Computed values

* B11 ZrAg (P4/nmm): r2SCAN meta-GGA e-ph-limited resistivity at 300 K, minimised over current direction 15.38 uOhm cm
* PdPtCd2 (P4/mmm): GGA-PBEsol e-ph-limited resistivity at 300 K, minimised over current direction 2.35 uOhm cm, maximum-to-minimum directional resistivity ratio 1.83, Ziman resistivity ρe-ph at T = 77 K 0.68 uOhm cm, temperature coefficient of the phonon-limited resistivity at 300 K 0.35 % per K, Drude transport lifetime τtr at T = 300 K 30.2 fs, plasma frequency (PBEsol) 6.92 eV
* NiAs-type cobalt monoantimonide: r2SCAN meta-GGA e-ph-limited resistivity at 300 K, minimised over current direction 8.51 uOhm cm
* Hg₄Mg₃Ca (Im3̄m, cubic): GGA-PBEsol e-ph-limited resistivity at 300 K, minimised over current direction 12.76 uOhm cm, maximum-to-minimum directional resistivity ratio 1.00, ρ(300 K) for 8 nm × 8 nm wire 20.9 uOhm cm